compound & symmetry & functional & shear modulus G [GPa] & E [GPa] & Poisson coefficient & volumetric mass density [g/cc] & B [GPa] & elastic anisotropy index Aᵁ \\
\hline
AlRu$_3$Ti$_2$ & P4/mmm, no. 123 & r²SCAN & 112 & 289 & 0.29 & 8.40 & 228 & 0.31 \\